Simulation summary

## amorphous SbS (atomic ratio Sb:S = 51:49)
r²SCAN results
remark: a learned potential made the glass
static dielectric constant: 26.2

## amorphous Ti56Ba25Nb14Ga5 oxide
r²SCAN results
remark: a learned potential made the glass
static dielectric constant: 19.578